DFT results

We ran r²SCAN and HSE06 on KNaCuSi4O10 in P-1 and found that its static dielectric constant is 5.7.

When hexagonal lanthanum chloride (at 600 K) is calculated with r²SCAN+rVV10, the frequency at 50% cumulative lattice thermal conductivity for 100 nm grains is 54 cm-1 and the frequency at 90% cumulative lattice thermal conductivity for 100 nm grains is 162 cm-1.

We ran r2SCAN on Sr3Pd7Au2 in R-3m and found that its N(E_F) including spin-orbit coupling is 0.43 per eV per atom.

When La₂NiPt₃Sn₄ intermetallic in #115 is calculated with r2SCAN, the mean atoms-in-molecules (AIM) charge on La is 1.64 e, the mean atoms-in-molecules (AIM) charge on Ni is -0.40 e, the mean atoms-in-molecules (AIM) charge on Pt is -1.45 e and the mean atoms-in-molecules (AIM) charge on Sn is 0.37 e.

We ran r2SCAN on MoSi2-type Zr₂Pd and found that its ρλ figure of merit along the worst transport axis is 13.9 ×10⁻¹⁶ Ω m².

When ThRhAl intermetallic in #189 is calculated with r2SCAN, the enthalpy of formation is -0.95 eV/atom.

We ran r2SCAN on YSn intermetallic in #63 and found that its real part of the dielectric constant at a wavelength of 633 nm is 8.4 and its optical dielectric constant (imaginary part, 633 nm) is 14.

When the point defect V_O in Mg₂CdO₃ (magnesium cadmium oxide) in #164 (site 2d at 1/3 2/3 0.81) is calculated with r²SCAN with HSE06 band edges (remark: further charges may be stable), the (2+/+) CTL above the VBM is 2.08 eV, the (2+/+) CTL below the CBM is 1.57 eV, the (+/0) CTL above the VBM is 2.39 eV and the (+/0) CTL below the CBM is 1.26 eV.

We ran r2SCAN on VCoB₄ (vanadium cobalt boride) in #10 and found that its elastic shear modulus is 207 GPa and its elastic modulus is 501 GPa.

When In₂NbVO₈ (indium niobium vanadium oxide) in #38 (1 + 1 superlattice) is calculated with HSE06, the calculated band-gap energy is 4.76 eV.

We ran r2SCAN on YbAu2Si2 in I4/mmm and found that its 3p-projected electron count per Si site in the occupied bands is 3.1 and its DOS-weighted average of E − E_F over occupied Si 3p states is -4.11 eV.

When LaZr₂Ni₉ intermetallic in #166 is calculated with r2SCAN, the cell volume per atom is 13.7 Å3/atom.

We ran r²SCAN and r²SCAN+rVV10 on RbCdBr3 in Pnma and found that its high-frequency dielectric constant is 3.41, its ε_0 − ε_∞ is 3.90, its optical refractive index is 1.85, its optical anisotropy Δn is 0.051, its normal-incidence reflectance below the band gap is 0.089 and its electronic polarisability is 16.4 Å³ per formula unit.

When CsNbMoO₆ (cesium niobium molybdenum oxide) in #143 is calculated with r2SCAN, the in-plane (ab) electron effective mass is 5.3 mₑ.

We ran r2SCAN on Sc₂IrCu intermetallic in #123 and found that its main component V_zz of the EFG tensor at Sc is -2.76 ×10²¹ V/m², its η of the EFG at Sc is 0.80, its abs(C_Q) for Sc is 14.7 MHz, its frequency of the uppermost Sc NQR line is 2.93 MHz, its main component V_zz of the EFG tensor at Cu is -0.16 ×10²¹ V/m² and its η of the EFG at Cu is 0.00.

When La₂NiRh₃Ge₄ (lanthanum nickel rhodium germanide) in #115 is calculated with r2SCAN, the main component V_zz of the EFG tensor at La is 4.89 ×10²¹ V/m², the η of the EFG at La is 0.29, the abs(C_Q) for La is 24.4 MHz, the frequency of the uppermost La NQR line is 5.18 MHz, the main component V_zz of the EFG tensor at Ni is -3.25 ×10²¹ V/m² and the η of the EFG at Ni is 0.00.

We ran r²SCAN+rVV10 with HSE06 band edges on the point defect Ba_Rb in Cs₂RbInP₂ (cesium rubidium indium phosphide) in #72 (in the growth that favours it most) and found that its energy of defect formation with the Fermi level at the gap centre is 0.33 eV.

We ran r2SCAN on WNi2Rh in Pmmn and found that its W 5d partial density of states at the Fermi level per eV per W atom is 1.01, its Ni 3d partial density of states at the Fermi level per eV per Ni atom is 0.74 and its Rh 4d partial density of states at the Fermi level per eV per Rh atom is 0.70.

We ran r²SCAN+D3(BJ)-ATM+SOC on Sc₃LiIn₃Si₂ (scandium lithium indium silicide) in #189 and found that its density of states N(E) averaged over approximately E_F ± 0.2 eV is 0.431 states/eV per atom.

When Ba₂Cu₂ThSe₅ (barium copper thorium selenide) in #12 is calculated with r²SCAN+rVV10, the Ba RMS displacement per axis at 0 K is 0.041 angstrom, the Cu RMS displacement per axis at 0 K is 0.052 angstrom, the Th RMS displacement per axis at 0 K is 0.031 angstrom and the Se RMS displacement per axis at 0 K is 0.043 angstrom.

When MnFe₂Ge₃ (manganese iron germanide) in #65 is calculated with r2SCAN, the average Bader volume per Mn atom is 10.9 Å^3, the average Bader volume per Fe atom is 11.4 Å^3 and the average Bader volume per Ge atom is 18.2 Å^3.

We ran r²SCAN with HSE06 band edges on the point defect Al_Y in C-type yttrium oxide (site 8a at 0 0 0, in the growth that favours it most) (remark: further charges may be stable) and found that its energy of defect formation with the Fermi level at the gap centre is 2.01 eV.

We ran HSE06 on Lu₂WO₆ (lutetium tungsten oxide) in #19 and found that its calculated band-gap energy is 4.99 eV.

When RbCdPuBr₆ (rubidium cadmium plutonium bromide) in #163 is calculated with r²SCAN+U, the cell volume per atom is 39.1 Å3/atom.

We ran PBEsol+DMFT on IrCo₁₁ intermetallic in #187 and found that its largest local d moment surviving at long times in the paramagnet is 0.735 Bohr magnetons and its largest instantaneous d-shell moment m_inst is 1.612 Bohr magnetons.

When Mg₂HfGeSe₆ in #146 is calculated with PET-OMAD-S (machine-learned potential), the Hill-averaged shear modulus G_H is 22.72 GPa, the E_VRH is 60.61 GPa, the elastic tensor component C11 is 98.05 GPa, the elastic tensor component C12 is 50.15 GPa, the elastic tensor component C13 is 42.17 GPa and the elastic tensor component C33 is 84.38 GPa.

We ran r2SCAN on Mg₁₆MoAl₁₂ intermetallic in #160 and found that its average Bader volume per Mg atom is 7.8 Å^3, its average Bader volume per Mo atom is 31.3 Å^3 and its average Bader volume per Al atom is 33.5 Å^3.

When NaLaRuH₆ (sodium lanthanum ruthenium hydride) in #216 is calculated with PBEsol, the elastic tensor component C44 is 34.10 GPa, the Voigt-Reuss-Hill Poisson ratio ν_VRH is 0.258, the longitudinal wave velocity of the polycrystalline aggregate is 4.814 km s⁻¹, the polycrystalline shear wave velocity is 2.749 km s⁻¹ and the elastic Debye temperature θ_D is 415.8 K.

We ran r²SCANh on Ga₈Nb₇SbO₃₂ in #8 and found that its enthalpy of formation is -2.47 eV/atom.

We ran r2SCAN on Cu4S2Cl5 in P-1 and found that its total magnetic moment per atom is 0.00 Bohr magnetons per atom.

We ran r2SCAN on TaFeAl intermetallic in #74 and found that its main component V_zz of the EFG tensor at Ta is 3.83 ×10²¹ V/m², its η of the EFG at Ta is 0.59, its abs(C_Q) for Ta is 294 MHz, its frequency of the uppermost Ta NQR line is 60.7 MHz, its main component V_zz of the EFG tensor at Fe is -2.20 ×10²¹ V/m² and its η of the EFG at Fe is 0.57.

When CoCu2Al3 in P4/mmm is calculated with r2SCAN, the wavelength of the reflectance dip is 410 nm and the dip reflectivity R_dip is 52 %.